{"compound": "WAl3", "space_group": "C2/m", "method": "r2SCAN", "formation energy [eV/atom]": -0.20}
{"compound": "CsBi₃O₄I₂", "space_group": "Amm2, #38", "method": "HSE06", "formation energy [eV/atom]": -1.14}
{"compound": "NiAl2O4", "space_group": "Imma", "method": "r2SCAN+U", "formation energy [eV/atom]": -2.73, "measured": "NiAl2O4 (Fd-3m): formation enthalpy = -1915.9 kJ/mol, or -2.8367 eV/atom (298 K)"}
{"compound": "AcAu₅In", "space_group": "I4̄m2, #119", "method": "r2SCAN", "formation energy [eV/atom]": -0.57}
{"compound": "C15 NaPt₂", "space_group": "Fd3̄m, #227", "method": "PBE", "formation energy [eV/atom]": -0.36}
{"compound": "Ag₂InGaSe₄", "space_group": "I4̄, #82", "system": "1 + 1 superlattice", "method": "SevenNet-0 (machine-learned potential)", "formation energy [eV/atom]": -0.45}
{"compound": "SnO(SO4)", "space_group": "C2/c", "method": "r2SCAN", "formation energy [eV/atom]": -1.51}
{"compound": "LaRu2P2", "space_group": "I4/mmm", "method": "r2SCAN", "formation energy [eV/atom]": -1.15}
{"compound": "V2O5", "space_group": "C2", "method": "r2SCAN", "formation energy [eV/atom]": -2.43, "measured": "V2O5 (Pmmn): formation enthalpy = -1600 kJ/mol (298 K)"}
{"compound": "Ti3Se4", "space_group": "P63/m", "method": "r2SCAN", "formation energy [eV/atom]": -1.37}
{"compound": "CuS2", "space_group": "P-3", "method": "r2SCAN", "formation energy [eV/atom]": -0.08}
{"compound": "PbBrCl₃", "space_group": "C2/m, #12", "method": "r2SCAN+rVV10", "formation energy [eV/atom]": -0.90}
{"compound": "rock salt ZrSe", "space_group": "Fm3̄m, #225", "method": "r2SCAN", "formation energy [eV/atom]": -1.17}
{"compound": "ZnSb₂O₃Cl₂", "space_group": "Pnma, #62", "method": "r2SCAN+rVV10", "formation energy [eV/atom]": -1.47}
{"compound": "HgZnS2", "space_group": "Cm", "method": "MACE-MPA-0+D3(BJ) (machine-learned potential)", "formation energy [eV/atom]": -0.52}
{"compound": "RbAlHf₂S₄O₂", "space_group": "Cmmm, #65", "method": "SevenNet-l3i5+D3(BJ) (machine-learned potential)", "formation energy [eV/atom]": -1.86}
{"compound": "RaZn2", "space_group": "P6/mmm", "method": "r2SCAN", "formation energy [eV/atom]": -0.12}
{"compound": "DyMg₃", "space_group": "Fm3̄m, #225", "method": "PBE", "formation energy [eV/atom]": -0.08}
{"compound": "BaBeAlI₇", "space_group": "P1, #1", "method": "r2SCAN+rVV10", "formation energy [eV/atom]": -1.09}
{"compound": "PbZnS₂", "space_group": "P4̄m2, #115", "method": "SCAN", "remark": "doubtful: it includes the strain energy of another functional's geometry", "formation energy [eV/atom]": -0.58}
{"compound": "La₃Au₃As₄", "space_group": "I4̄3d, #220", "method": "r2SCAN+rVV10", "formation energy [eV/atom]": -1.06}
{"compound": "Mg2NiGe", "space_group": "P63/mmc", "method": "r2SCAN", "formation energy [eV/atom]": -0.13}
{"compound": "Sr3Rh7Cu8", "space_group": "Cmmm", "method": "r2SCAN", "formation energy [eV/atom]": -0.13}
{"compound": "ZrMnSi", "space_group": "Pnma", "method": "r2SCAN", "formation energy [eV/atom]": -0.77}